Simulation summary

crystal	space group	system	functional	remark	result
Sc5Te4	I4/m	(110) surface	r2SCAN+rVV10	-	workfunction 3.3 eV
chalcopyrite-type zinc germanium diphosphide (101)	-	top layer a half-occupied layer of P, then Zn, P and Ge	r²SCAN	-	outward displacement of the outermost P atoms relative to the slab centre -0.28 Å
BaGd2Sc2O7	P42/mnm	-	r²SCAN	-	convex hull distance ΔE_hull 0.0 meV per atom; E_coh per atom 6.84 eV/atom; calculated density 6.53 g cm⁻³
monoclinic FrCl5	C2/m	-	r2SCAN+rVV10 shifted to the HSE06 gap	-	refractive index extrapolated to infinite wavelength 2.02; ε∞ 4.09; n(589 nm) 2.15; optical birefringence (λ → ∞) 0.761; 589 nm birefringence 0.975; νd 9.5
monoclinic ferric niobate (FeNbO4)	C2/m	-	r2SCAN+U, with HSE06's ε∞	-	frequency of the highest optical mode at the Γ point (LO–TO splitting included) 1005 1/cm; birefringence Δn at zero frequency 0.91
tetragonal InAlSb2	I-42d	Mg incorporated on the Al sublattice	HSE06	-	charge-state transition level (0/1-) referenced to the VBM 0.03 eV; charge-state transition level (0/1-) under the CBM 1.30 eV
TaWS4	Pm	-	r2SCAN+rVV10	-	elastic constant C46 3.5 GPa
wolframite-type nickel(II) molybdate	P2/c	inner-shell 1s electrons of O atoms	r2SCAN+U	-	binding energy below the valence band edge 528.13 eV
orthorhombic YMg4Ir	Pmma	-	r²SCAN	-	L* value 80; a* 3; CIE 1976 b* coordinate 7; C*ab 8
cubic NbRu2Al	Fm-3m	-	PET-MAD-S 1.6 (machine-learned potential)	-	formation enthalpy -0.8 eV/atom
La3Nb8O24	C2/m	-	r²SCAN	-	plasma energy along the a direction 2.21 eV; plasma frequency for light polarized along b 2.41 eV; Drude plasma frequency for E ∥ c 0.98 eV
rhombohedral La2Te2S	R-3m	+3% biaxial strain parallel to (0001)	r2SCAN+D4	-	orientationally averaged effective hole mass (harmonic average) 1.516 m0; energy difference ΔE with respect to the unstrained lattice 11.75 meV per atom; mean in-plane stress (negative in compression) 1.685 GPa
SrMg4Zn	Pmma	-	r²SCAN	-	3d orbital population per Zn atom (occupied states) 10; mean energy of the filled zinc 3d states measured from the Fermi level -7.45 eV
triclinic C36H20N10O10Pb2	P-1	-	r2SCAN+rVV10 shifted to the HSE06 gap	-	threshold energy for direct absorption of 1 per micrometer 3.72 eV; calculated absorption onset relative to the band gap 0.09 eV; threshold energy for direct absorption of 10 per micrometer 4.24 eV; direct optical absorption coefficient α at λ = 589 nm 0.00 per μm; ideal solar cell efficiency η (thickness L = 0.5 μm, direct absorption) 0.4 %
hexagonal hafnium(IV) sulfide (HfS2)	P63/mmc	-	PET-MAD-S 1.6 (machine-learned potential)	doubtful: it includes the strain energy of another functional's geometry	energy per atom referenced to the Fd-3m structure 249.2 meV per atom
BaCa5Te6	C2/m	Li on Ca's site, site 2d at 0 0.5 0.5	r2SCAN+rVV10 with HSE06 band edges	further charges may be stable	number of unpaired electrons in the 0 charge state 1; number of unpaired electrons in the -1 charge state 0.00